Simulation summary

tetragonal AlZn$_{3}$La$_{2}$Ge$_{4}$ in No. 115; r2SCAN meta-GGA; bulk modulus B$_{0}$ 75 GPa
monoclinic ZnCuRaF$_{7}$ in No. 14; r2SCAN+U; bulk modulus B$_{0}$ 68 GPa
stannite ZnAg$_{2}$GeS$_{4}$; PET-OMat-S (machine-learned potential); bulk modulus B$_{0}$ 59 GPa
orthorhombic Sc$_{3}$S in No. 63; r2SCAN meta-GGA; bulk modulus B$_{0}$ 75 GPa
SrTaAsO6 in P312; r2SCAN meta-GGA; bulk modulus B$_{0}$ 112 GPa
orthorhombic YB$_{3}$O$_{6}$ in No. 72; r2SCAN meta-GGA; bulk modulus B$_{0}$ 155 GPa
CuCoAlO₄ in P4₁22, no. 91; r2SCAN+U; bulk modulus B$_{0}$ 198 GPa
orthorhombic RhMg$_{2}$Te in No. 63; r2SCAN meta-GGA; bulk modulus B$_{0}$ 69 GPa
Y3ScIr4 in P4/mmm; r2SCAN meta-GGA; bulk modulus B$_{0}$ 148 GPa
rhombohedral TaHf$_{3}$C$_{4}$ in No. 166; r2SCAN meta-GGA; bulk modulus B$_{0}$ 269 GPa
orthorhombic NdB in No. 63; r2SCAN+D4; bulk modulus B$_{0}$ 60 GPa
trigonal CdLaSi$_{2}$ in No. 164; PET-MAD-S 1.6 (machine-learned potential); bulk modulus B$_{0}$ 69 GPa
cubic ZnCd$_{3}$Se$_{4}$ in No. 215; r2SCAN+rVV10; bulk modulus B$_{0}$ 57 GPa
monoclinic HfLaO$_{3}$F in No. 7; r2SCAN meta-GGA; bulk modulus B$_{0}$ 125 GPa
boehmite (AlO$_{2}$H) in No. 36; r2SCAN+rVV10; bulk modulus B$_{0}$ 118 GPa; vs measured: AlO2H (phase not stated): bulk modulus 134 GPa
monoclinic C$_{4}$H$_{2}$CdN$_{2}$O$_{2}$ in No. 15; r2SCAN+rVV10; bulk modulus B$_{0}$ 43 GPa